First-principles data

Crystal; Space group; Method; Remark; Total spin moment [μB/formula unit]
ZrS2Cl2; C2/m; DFT-PBE; -; 0.00
Ba2CeCrS6; P4/mmm; DFT-PBEsol; another spin order may be lower; 2.70
YTh3Cr8Al6C6; Cm; DFT-r2SCAN; -; 0.01
BaCd2As2; I4/mmm; r2SCAN+rVV10; -; 0.00
YTa3C4; R-3m; DFT-PBEsol; -; 0.00
Rb3Ba2NpTe6; C2/m; r2SCAN+rVV10; -; 0.00
LiVO3; R3c; DFT-r2SCAN; -; 0.00
CaIn2; Imma; DFT-r2SCAN; -; 0.00
Y2Ni15Cu2; R-3m; DFT-r2SCAN; -; 6.91
TaAuCoCd; I-4m2; DFT-PBEsol; another spin order may be lower; 1.08
Ta2Mn3Ge; P63/mmc; DFT-r2SCAN; -; 0.00
Ba2CrSbO6; P63/mmc; DFT-r2SCAN; -; 0.00
Co3RuPd4Si4; I-42m; DFT-HSE06; another spin order may be lower; 4.23
Ni4ZnO5; C2/m; PBE+U; -; 0.00
HfTi2VO8; P-1; DFT-r2SCAN; another spin order may be lower; 1.00
NaCrGe2O6; C2/c; r2SCAN+U; the magnetic order is undecided; 3.0
Cs2KAg; P21/m; DFT-r2SCAN; -; 0.00
MnTa2O6; P42/mnm; DFT-r2SCAN; -; 0.00
KCaBr3; Cmcm; DFT-r2SCAN; -; 0.00
Sr2Ce4HfN8; I4/mmm; DFT-r2SCAN; -; 0.00
MgTi4N5; I4/m; r2SCANh; -; 0.00
Ti2MoSi2N6; P63/mmc; DFT-r2SCAN; the magnetic order is undecided; 1.29
BiMn2O5; Pbam; BEEF-vdW; in its own antiferromagnetic order; 0.00
CoRuO4; P21/c; r2SCAN+U; -; 0.00
SrPtF6; R-3m; DFT-r2SCAN; -; 0.00
NaNbSe2; P63/mmc; r2SCAN+rVV10; -; 0.00
perovskite MgGeO3; -; DFT-r2SCAN; -; 0.00
Lu2TiO5; Cmcm; DFT-r2SCAN; -; 0.00
Y2HfTaN5; Cm; DFT-PBEsol; -; 0.00
C12H14MnN4O14; P-1; PBE0-1/3; -; 5.00
FeO; Pnma; r2SCAN+U; -; 0.00
Sr4Cd3Si5; P-6m2; DFT-r2SCAN; -; 0.00